DFT results

Ni₃Ag₂IrCu₉ in Cm
functional: DFT-r2SCAN
remark: doubtful
unit cell volume (30 atoms): 372.8 Å³

Mg₇NiO₈ in R3̄m
functional: r2SCAN+U
unit cell volume (hexagonal axes): 445.0 Å³
number of formula units Z: 3